Within r2SCAN, ZrTiF6 [Fm-3m] is found to have a total magnetic moment of 0.00 μB per formula unit.

NaNb3O4 [P-4m2] was studied in r2SCAN (remark: the magnetic order is undecided), where its total magnetic moment equals 0.00 μB per formula unit.

YPd [Cmcm] was studied in LDA, where its total magnetic moment equals 0.00 μB per formula unit.

Within r2SCAN, LaFeC2 [Cc] is found to have a total magnetic moment of 0.00 μB per formula unit.

Within r2SCAN+rVV10, Sr3(AsO4)2 (strontium orthoarsenate) [R-3m] is found to have a total magnetic moment of 0.00 μB per formula unit.

ErIr2Si2 [I4/mmm] was studied in r2SCAN (remark: 4f moments left out), where its total magnetic moment equals 0.00 μB per formula unit.

Within HSE06, Li2Ba2WO6 [R-3m] is found to have a total magnetic moment of 0.00 μB per formula unit.

NaH2BCO5 [P-1] was studied in r2SCAN+rVV10, where its total magnetic moment equals 0.00 μB per formula unit.